compound, space group, theory, oxygen K-edge XANES linear dichroic signal [Mb], BSE depth of the lowest-energy O K-edge XAS peak below the CBM [eV]
Rb2AlOHF5, P2, BSE on r2SCAN, 18.06, 8.0
α-cristobalite SiO2, P4_12_12, BSE on r2SCAN, 0.229, -0.4